Computed values

formula	space group	system	theory	remark	energy relative to the P4/mmm ordering with 33% unlike pairs [meV atom⁻¹]
aluminum strontium niobium oxide AlSr₂NbO₆	P4/mmm	ordered P4/mmm structure with 67% unlike-atom pairs	r2SCAN+rVV10	doubtful: it includes the strain energy of another functional's geometry	-16.13